DFT results

Compound; Symmetry; Case; Method; Result
K2VMnH6; Fm-3m, No. 225; -; r2SCAN; average volume per atom 12.1 Å3/atom
SrPtZnSi2; I-4m2; -; r2SCAN; "ħω_p 5.00 eV; rms band velocity at the Fermi level 7.71 ×10⁵ m/s; ρλ 15.7 ×10⁻¹⁶ Ω m²; smallest principal plasma frequency 4.99 eV; largest principal value of ωp 5.01 eV; ρ × λ (best axis) 15.4 ×10⁻¹⁶ Ω m²"
ferroselite (iron diselenide); -; -; r2SCAN; "high-frequency dielectric constant 18.1; ionic part of the relative permittivity 5.02; refractive index (RI) 4.25; birefringence magnitude 0.557; sub-gap reflectivity R 0.384; αe 10.0 Å³ per formula unit"
IrNi3Au6Al2; P3m1; -; r²SCAN+rVV10; average volume per atom 15.6 Å3/atom
ScIrAl; P-62m, No. 189; -; r2SCAN; "average Bader volume of Sc 10.6 Å^3; average Bader volume of Ir 32.9 Å^3; average Bader volume of Al 7.7 Å^3"
Ni3PdSi8; Pm-3m, No. 221; -; MS0; "DOS near EF (about ±0.4 eV) 0.279 states/eV per atom; ΔE_mix vs. Fm-3m NiSi2 and Fm-3m PdSi2 14.91 meV atom⁻¹"
MgTiPd2Cu2Al2; P-4m2, No. 115; -; r2SCAN; "n(Ti 3d) per atom summed over filled states 2.9; occupied Ti 3d band center relative to the Fermi level -2.20 eV; n(Pd 4d) per atom summed over filled states 9.3; occupied Pd 4d band center relative to the Fermi level -3.99 eV; n(Cu 3d) per atom summed over filled states 9.7; occupied Cu 3d band center relative to the Fermi level -3.47 eV"
Cu2GeS2Te; Imm2, No. 44; -; PBEsol+D3(BJ); lowest zone-center optical phonon frequency (negative if imaginary) 49.27 cm⁻¹
MoCo2Pt; I-4m2; -; r2SCAN; local magnetic moment on Mo -0.09 μ_B
barium indate; I-42m, No. 121; -; r2SCAN; "Fröhlich polaron constant α of conduction electrons 1.86; electron polaron binding energy Ep 94 meV; electron polaron mass 0.53 m_0; hole polaron coupling constant (Froehlich alpha) 4.44; polaron binding energy Ep (holes) 233 meV; polaron-renormalised hole mass 6.7 m_0"
RbCeSn2Cl8; C2/m, No. 12; -; HSE06; theoretical energy band gap 4.30 eV
C9H18B10; P-1, No. 2; -; r²SCAN+rVV10; formation energy -0.07 eV/atom
Li3YU2Te6; C2/m, No. 12; -; r²SCAN+rVV10 shifted to the HSE06 gap; "n(589 nm) at 45° from the b axis 2.28; n (λ = 589 nm, E along another direction 45° from b) 2.66; refractive index at 589 nm nearly normal to the ab plane 2.83"
PbLa3I3; I4132, No. 214; -; r²SCAN+rVV10; N(EF) with SOC 0.46 per eV per atom
tritin octafluoride; P21/c, No. 14; -; HSE06; theoretical energy band gap 4.50 eV
Sr2FeO4; P21/c; -; HSE06; theoretical energy band gap 2.43 eV
α-titanium aluminum carbide 312; -; (11-20) plane strained biaxially by -3%; r2SCAN; (11-20) out-of-plane strain 1.394 %
Ba2CaMnN4; Pbca, No. 61; -; r2SCAN; net magnetization 0.12 μB/atom
Ca3YV4O12; Pm; (010) surface, ending in 2 O over 2 V; r2SCAN; WF 3.95 eV
Na6MgBr6Cl2; Fm-3m, No. 225; -; r2SCAN; Eg (r2SCAN, no SOC) 5.32 eV
MnTiO4(010) slab; P21/c, No. 14; outermost layer 2 O, subsurface MnTi; r²SCAN+U; E_surf 1.27 J/m^2
Bi2SiO5; C2/c; -; r²SCAN shifted to the HSE06 gap; "direct absorption onset at α = 1 μm⁻¹ 4.28 eV; theoretical onset energy in excess of the band gap Eg 0.06 eV; direct absorption onset at α = 10 μm⁻¹ 4.61 eV; linear absorption coefficient (direct transitions, 589 nm) 0.00 per μm; photovoltaic efficiency limit of a 0.5 μm film from direct optical transitions 0.0 %"
HfZrS4; C2/m, No. 12; -; r²SCAN and r²SCAN+rVV10; "high-frequency dielectric constant 7.52; ionic part of the relative permittivity 20.5; refractive index (RI) 2.74; birefringence magnitude 0.871; sub-gap reflectivity R 0.217; αe 22.7 Å³ per formula unit"
NbMnFeSi; F-43m; -; r2SCAN; net magnetization 0.00 μB/atom